AgBiGe₂O₆ [C2/c] by r²SCAN + spin-orbit coupling => valence spin splitting 0.00 meV, valence spin splitting coefficient α 0.00 eV Å, conduction spin splitting 0.00 meV, conduction spin splitting coefficient α 0.00 eV Å
KBrF₆ [R3̄m] by r²SCAN + spin-orbit coupling => valence spin splitting 0.00 meV, valence spin splitting coefficient α 0.00 eV Å, conduction spin splitting 0.00 meV, conduction spin splitting coefficient α 0.00 eV Å
LiRa₄Bi₃O₁₂ [Im3̄m] by r²SCAN + spin-orbit coupling => valence spin splitting 0.00 meV, valence spin splitting coefficient α 0.00 eV Å, conduction spin splitting 0.00 meV, conduction spin splitting coefficient α 0.00 eV Å
Ca₂HgBr₆ [C2/m] by r²SCAN + spin-orbit coupling => valence spin splitting 0.00 meV, valence spin splitting coefficient α 0.00 eV Å, conduction spin splitting 0.00 meV, conduction spin splitting coefficient α 0.00 eV Å